{"formula": "triclinic KYHP3O10", "sg": "P-1", "case": "electrons as charge carriers", "xc": "r2SCAN + spin-orbit coupling", "highest power factor over relaxation time (300 K) [×10¹⁰ W/(m K² s)]": 3.0, "highest power factor over relaxation time (600 K) [×10¹⁰ W/(m K² s)]": 8.3, "highest power factor over relaxation time (900 K) [×10¹⁰ W/(m K² s)]": 13}
{"formula": "cubic ScRh3C", "sg": "Pm-3m", "case": "electrons as charge carriers", "xc": "r2SCAN + spin-orbit coupling", "remark": "The undoped crystal's own electrons and holes change the coefficient by 10 μV/K or more up to 10²¹ per cm³ at 300 K, up to 10²¹ at 600 K and up to 10²¹ at 900 K, and the second set's often at heavier doping and lower temperature too. Those values, of which some even have their sign reversed, hang on the overlap, and on giving electrons and holes the same relaxation time. r2SCAN can close a real gap. HSE06 gives these bands no gap", "highest power factor over relaxation time (300 K) [×10¹⁰ W/(m K² s)]": 4.2, "highest power factor over relaxation time (600 K) [×10¹⁰ W/(m K² s)]": 14, "highest power factor over relaxation time (900 K) [×10¹⁰ W/(m K² s)]": 16}